Computed values

compound & space group & system & theory & result \\
\hline
Hf$_{2}$Se$_{3}$Te & Cm & at 2 GPa & r²SCAN+D3(BJ) & maximum first-shell Se–neighbour separation r$_{max}$ 2.669 Å; volume strain ε$_{V}$ -5.769 % \\
SnGeSe$_{2}$ & Pm & -1.5% uniaxial deformation along [010] & r²SCAN+rVV10 & maximum first-shell Se–neighbour separation r$_{max}$ 2.792 Å; ⟨ε$_{⊥}$⟩ 0.748 % \\